Calculations on Al₂CS (P3̄m1) with r2SCAN meta-GGA yield a cell volume V of 127.0 Å³ and a number of formula units Z of 2.

Calculations on L11 NiCu (R-3m) with EAM (force field) yield a cell volume V (hexagonal axes, 6 atoms) of 67.96 Å³ and a volume per atom of 11.33 Å³.

With DFT (PBEsol), we obtain for NaS (P-6m2) a cell volume V (4 atoms) of 88.46 Å³ and a volume per atom of 22.11 Å³.

With r2SCAN+U, we obtain for magnesium nickel iron oxide (MgNiFeO₄) (Imma) a cell volume V (28 atoms) of 282.0 Å³ and a volume per atom of 10.07 Å³.

Calculations on HfTi2NbSi4 (Pmmm) with DFT (PBE) yield a cell volume V of 126.1 Å³ and a number of formula units Z of 1.

Calculations on Y₂Li₂I₅Br₃ (Cm) with r2SCAN+D3(BJ) yield a cell volume V of 823.9 Å³, a number of atoms in the cell of 24 and a volume per atom of 34.33 Å³.

With DFT (PBEsol), we obtain for Ga3Al3Sb4As2 (P3m1) a cell volume V (12 atoms) of 320.4 Å³ and a volume per atom of 26.70 Å³.

With DFT (PBEsol), we obtain for Cu₃PAs (Pmm2) a cell volume V (Z = 1) of 78.83 Å³.

Calculations on the Hf-Cr-Pt compound Hf₂CrPt (P4/mmm) with DFT (PBEsol) yield a cell volume V of 66.96 Å³ and a number of atoms in the cell of 4.

With DFT (PBEsol), we obtain for tin zirconium titanium oxide (Sn₂ZrTiO₆) (I4mm) a cell volume V of 268.8 Å³ and a number of atoms in the cell of 20.

Calculations on trigonal Te (P3121) with PBEsol+D3 yield a cell volume V of 94.95 Å³ and a number of atoms in the cell of 3.

Calculations on the Cs-Rh-Pb-Bi compound Cs₃Rh₆Pb₂Bi₄ (I4/mmm) with r2SCAN meta-GGA yield a cell volume V (30 atoms) of 886.2 Å³.